DFT results

Task: estimate the the RPA on the bulk modulus (on r2SCAN's orbitals) result for Sr2PbO4 (space group Pbam).
Answer: bulk modulus in the random-phase approximation 108.6 GPa

Q: What does the RPA on the bulk modulus (on r2SCAN's orbitals) give for L12 PdAu3 (space group Pm-3m, No. 221)?
A: The bulk modulus in the random-phase approximation is 170 GPa.